First-principles data

Formula & Symmetry & Case & Functional & Remark & Surface energy per unit area [J/m2] \\
\hline
monoclinic Hf4CuSi4(20-1) surface & C2/m, no. 12 & - & r²SCAN & - & 2.01 \\
Co2Pd3Ni2 & R3m & (11-20) surface, 3.9 Å film & SevenNet-l3i5 (machine-learned potential) & - & 1.71 \\
ScPb2 & P6222 & (10-13) surface & r²SCAN & - & 0.60 \\
trigonal FeCo3Al2(11-20) surface & P-3m1, no. 164 & - & r²SCAN & - & 2.43 \\
cubic Ca3SnTe4(310) surface & Pm-3m, no. 221 & - & r2SCAN+rVV10 & - & 0.55 \\
TiV3O & P4/mmm & (101) surface & GGA-PBEsol & - & 3.12 \\
cubic thorium monoselenide(110) surface & Pm-3m, no. 221 & t_film = 15.3 Å & r2SCAN+SOC & - & 1.09 \\
rhombohedral CdGaSbS(01-18) surface & R3m, no. 160 & - & r2SCAN+rVV10 & - & 0.61 \\
trigonal Ge3Te2Se(10-12) surface & P-3m1, no. 164 & - & r2SCAN+rVV10 & - & 0.33 \\
tetragonal Ba2As(100) surface & I4/mmm, no. 139 & t_film = 4.9 Å & HSE & doubtful: it includes the strain energy of another functional's geometry & 0.16 \\
orthorhombic Zr3SiN(131) surface & Cmcm, no. 63 & - & r²SCAN & - & 2.01 \\
tetragonal LaScSb(101) surface & I4/mmm, no. 139 & terminated by a half layer of Sc, with La beneath & r2SCAN+rVV10 & - & 1.27 \\